First-principles data

- B1 Cr1 F6 In1 in P1, No. 1: r²SCAN+U C24 0.8 GPa, C25 -2.8 GPa, C26 11.2 GPa, C34 1.2 GPa, C35 6.4 GPa, C36 -1.9 GPa
- RbGeBr3 in Pna21: r²SCAN+rVV10 and r²SCAN C44 5.9 GPa, C55 7.1 GPa, C66 9.5 GPa
- Sr2MgPt4Al3 in P-4m2: r²SCAN C11 141 GPa, C12 56.0 GPa, C13 87.2 GPa, C33 132 GPa, C44 35.6 GPa, C66 7.7 GPa
- C22H18Cl2N2Pd in P-1, No. 2: r²SCAN+rVV10 C45 -0.3 GPa, C46 1.9 GPa, C56 -0.5 GPa
- Cl1 Fe1 O1 in Pmmn, No. 59: r²SCAN+U+rVV10 C44 13.3 GPa, C55 15.6 GPa, C66 58.1 GPa
- C10H8CdClN3S in P-1, No. 2: r²SCAN+rVV10 C45 2.8 GPa, C46 -0.5 GPa, C56 0.3 GPa
- As1 Cr1 O4 in Pnma, No. 62: r²SCAN+U C44 91.4 GPa, C55 37.7 GPa, C66 97.8 GPa
- monoclinic CoGeO3: r²SCAN+U C11 224 GPa, C12 92.8 GPa, C13 90.6 GPa, C22 193 GPa, C23 113 GPa, C33 259 GPa
- Ba2 Cu1 Sn2 Zn1 in P-6m2, No. 187: r²SCAN C11 80.4 GPa, C12 36.6 GPa, C13 19.0 GPa, C33 66.6 GPa, C44 24.7 GPa
- Ag4 Ca1 Mg8 in I4/mmm, No. 139: r²SCAN C11 106 GPa, C12 19.4 GPa, C13 29.7 GPa, C33 106 GPa, C44 17.7 GPa, C66 17.8 GPa
- La5GaTe4 in I4/m: r²SCAN+rVV10 C16 22.5 GPa
- C6H3CsN2O6 in P-1, No. 2: r²SCAN+rVV10 C45 -4.9 GPa, C46 -5.6 GPa, C56 4.5 GPa
- Li3 Mn1 O4 in Pmn2_1, No. 31: r²SCAN+U and HSE06 C44 34.5 GPa, C55 40.2 GPa, C66 34.4 GPa
- KGd2CuS4 in Cmcm: r²SCAN C11 119 GPa, C12 33.3 GPa, C13 25.2 GPa, C22 82.3 GPa, C23 39.4 GPa, C33 104 GPa
- P2 Pt8 Sr1 in C2/m, No. 12: r²SCAN C11 251 GPa, C12 154 GPa, C13 167 GPa, C22 252 GPa, C23 147 GPa, C33 275 GPa
- Ca3 Fe2 O12 Si3 in Ia-3d, No. 230: r²SCAN+U C11 285 GPa, C12 90.1 GPa, C44 81.9 GPa [observed: C11 289 GPa (andradite, garnet, single crystal, 298 K, 96 mol% andradite), C12 92 GPa (andradite, garnet, single crystal, 298 K, 96 mol% andradite), C44 85 GPa (andradite, garnet, single crystal, 298 K, 96 mol% andradite)]
- Zr6AlN in R-3: r²SCAN C11 177 GPa, C12 78.9 GPa, C13 71.6 GPa, C33 216 GPa, C44 40.1 GPa, C14 9.0 GPa
- NbNi2B2 in Cmc21: r²SCAN C11 409 GPa, C12 206 GPa, C13 219 GPa, C22 455 GPa, C23 175 GPa, C33 455 GPa
- Al12 Mg16 Mn1 in Cm, No. 8: r²SCAN C44 40.1 GPa, C55 26.4 GPa, C66 23.6 GPa, C15 0.1 GPa, C25 -0.3 GPa, C35 1.9 GPa
- CaLaAgTe2Se in Cmcm: r²SCAN+rVV10 C11 83.0 GPa, C12 33.3 GPa, C13 27.4 GPa, C22 76.6 GPa, C23 31.1 GPa, C33 70.2 GPa
- Pr1 Zn11 in I4_1/amd, No. 141: r²SCAN C11 175 GPa, C12 57.2 GPa, C13 48.9 GPa, C33 187 GPa, C44 54.2 GPa, C66 56.0 GPa
- Ir1 Ni2 in Immm, No. 71: r²SCAN C44 148 GPa, C55 74.5 GPa, C66 163 GPa
- Ca6 Mg1 Zn5 in Cmmm, No. 65: r²SCAN C11 70.0 GPa, C12 8.5 GPa, C13 25.6 GPa, C22 69.6 GPa, C23 23.8 GPa, C33 51.7 GPa
- Na2BaPa2O7 in I4/mmm: r²SCAN C11 216 GPa, C12 72.9 GPa, C13 56.7 GPa, C33 85.5 GPa, C44 42.8 GPa, C66 45.3 GPa